First-principles data

We ran r2SCAN meta-GGA on the strontium rhodium silicide SrRhSi2 (space group P2_1/m) and found that its cell volume (Z = 2) is 154.3 Å³ and its volume per atom is 19.29 Å³.

When intermetallic LiAu (space group F-43m) is calculated with DFT (PBE), the cell volume (8 atoms) is 207.9 Å³.

We ran r2SCAN meta-GGA on Rb2NaIrCl6 (space group Fm-3m) and found that its unit cell volume (Z = 4) is 1044 Å³.

When TlGdMg2O5 (space group Cmcm) is calculated with r2SCAN meta-GGA, the unit cell volume is 430.6 Å³ and the number of formula units Z is 4.

When ScAlN2 (space group P4/mmm) is calculated with r2SCAN meta-GGA, the unit cell volume is 40.03 Å³, the number of formula units Z is 1 and the volume per atom is 10.01 Å³.

We ran SevenNet-0 (machine-learned potential) on HgSbS2 (space group R-3m) and found that its cell volume (hexagonal axes, Z = 3) is 279.4 Å³ and its volume per atom is 23.28 Å³.

When CaWO4 (space group I41/amd) is calculated with r2SCAN meta-GGA, the unit cell volume is 360.7 Å³ and the number of formula units Z is 4.

When BaNiTeO6 (space group P312) is calculated with r2SCAN+U, the volume of the conventional unit cell (Z = 1) is 129.0 Å³.

We ran r2SCAN meta-GGA on BaCaAg2As2 (space group P-3m1) and found that its cell volume is 149.3 Å³ and its number of formula units Z is 1.

When BaTa2O6 (space group Fm-3m) is calculated with r2SCAN meta-GGA, the unit cell volume (Z = 4) is 507.6 Å³ and the volume per atom is 14.10 Å³.

When the strontium palladium hydride SrPdH6 (space group R-3m) is calculated with MACE-MPA-0 (machine-learned potential), the unit cell volume (hexagonal axes, 24 atoms) is 249.4 Å³.

When GaCu2Ag (space group P4/mmm) is calculated with OFR2, the unit cell volume is 54.16 Å³ and the number of formula units Z is 1.

We ran HSEsol on Ag4PbZn7In4Te16 (space group I-4) and found that its volume of the unit cell (64 atoms) is 2002 Å³ and its volume per atom is 31.28 Å³.

We ran r2SCAN meta-GGA on the platinum nickel silicide PtNiSi2 (space group Pmn2_1) and found that its unit cell volume (Z = 2) is 108.7 Å³.

We ran PET-MAD-S 1.6 (machine-learned potential) on rocksalt YSe and found that its unit cell volume is 191.2 Å³ and its number of formula units Z is 4.

We ran DFT (PBE) on the hafnium titanium nitride HfTiN2 (space group P4/mmm) and found that its conventional cell volume (4 atoms) is 43.17 Å³.

When L12 LaTl3 is calculated with PET-OMAD-S (machine-learned potential), the unit cell volume (Z = 1) is 111.0 Å³ and the volume per atom is 27.75 Å³.

When PbFCl-type ZrOS is calculated with DFT (PBEsol), the unit cell volume (Z = 2) is 80.54 Å³ and the volume per atom is 13.42 Å³.

When MoPt2Se5Te (space group Cm) is calculated with rev-vdW-DF2, the volume of the conventional unit cell (18 atoms) is 412.8 Å³.

We ran DFT (PBEsol) on intermetallic La8Ga6AlTl (space group Fmm2) and found that its volume of the conventional unit cell (64 atoms) is 1754 Å³.

When Nd3BeAlS7 (space group P63mc) is calculated with r2SCAN meta-GGA, the volume of the conventional unit cell (24 atoms) is 530.9 Å³ and the volume per atom is 22.12 Å³.

We ran DFT (PBEsol) on SrAg2GaAl (space group Imm2) and found that its volume of the conventional unit cell (Z = 2) is 214.5 Å³.

We ran r2SCAN meta-GGA on intermetallic HfNiAl (space group P-62m) and found that its cell volume V (Z = 3) is 138.3 Å³.

We ran DFT (PBE) on CsMnI3 (space group P63/mmc) and found that its conventional cell volume is 422.6 Å³, its number of formula units Z is 2 and its volume per atom is 42.26 Å³.

When HgPtO2 (space group R-3m) is calculated with DFT (PBEsol) (remark: doubtful: it relaxed to a cell whose proportions differ from the given one's by over 8%), the cell volume V (hexagonal axes) is 169.5 Å³ and the number of atoms in the cell is 12.

When EuAg3Hg2 (space group Cmmm) is calculated with DFT (PBEsol), the unit cell volume (Z = 2) is 262.6 Å³.

When the hafnium tantalum boride HfTaB4 (space group P6/mmm) is calculated with PET-OMAD-S (machine-learned potential), the cell volume V is 55.97 Å³ and the number of formula units Z is 1.

When the gold aluminum selenide AuAlSe2 (space group I-42d) is calculated with HSE06 hybrid DFT, the volume of the unit cell (Z = 4) is 387.5 Å³ and the volume per atom is 24.22 Å³.

When LaYTa2O8 (space group C2) is calculated with DFT (PBE), the volume of the unit cell is 319.4 Å³ and the number of formula units Z is 2.

When Hf2FeIr2NiAl2 (space group P-4m2) is calculated with r2SCAN meta-GGA, the unit cell volume is 117.7 Å³ and the number of formula units Z is 1.

We ran HSE06 hybrid DFT on LiPSe2 (space group Cc) and found that its volume of the unit cell (Z = 4) is 349.0 Å³.

When Hg3Se2Te (space group Pmm2) is calculated with DFT-LDA, the volume of the unit cell (12 atoms) is 359.9 Å³.